* Co2CuAl3 (P4/mmm): r²SCAN total magnetic moment per formula unit 0.00 μB
* TiNi3Al2 (P-3m1): r²SCAN total magnetic moment per formula unit 0.00 μB
* eta-Zr4Cu2O: r²SCAN total magnetic moment per formula unit 1.23 μB
* C15 LaOs2 (Fd-3m): r²SCAN+rVV10 total magnetic moment per formula unit 0.00 μB
* rhombohedral potassium trichlorostannate (R3c, #161): r²SCAN+rVV10 total magnetic moment per formula unit 0.00 μB
* MnIr2Al4 (R-3m): PBEsol total magnetic moment per formula unit 3.13 μB
* cubic La3Al (Pm-3m, #221): r²SCAN+rVV10 total magnetic moment per formula unit 0.00 μB
* orthorhombic MgCuZn2O4 (Pmm2, #25): rVV10+SOC (remark: another spin order may be lower) total magnetic moment per formula unit 1.00 μB